vacancy-ordered double perovskite Rb2PdCl6 (Fm-3m) by r²SCAN+rVV10 -> shear modulus 11.0 GPa, Young's modulus 27.9 GPa, Poisson ratio 0.27, density 3.47 g/cm³, hydrostatic bulk modulus 19.8 GPa, universal anisotropy index 0.43
La₂Pd₄Zn₃Ge (lanthanum palladium zinc germanide) (P4̄m2, #115) by r²SCAN -> absorption of a small sphere in water (400 to 700 nm) 23 μm²/μm³, absorption of a small sphere in water (700 to 1350 nm) 5.0 μm²/μm³
Ti₃Cu₄Ga₄ intermetallic (Immm, #71) by r²SCAN -> elastic constant (C44) 77.1 GPa, elastic constant (C55) 81.1 GPa, elastic constant (C66) 82.2 GPa
Sc₂HfTe₄ (scandium hafnium telluride) (Cmmm, #65), +2% biaxial strain in the (001) plane by r²SCAN -> volume 29 Å³ per atom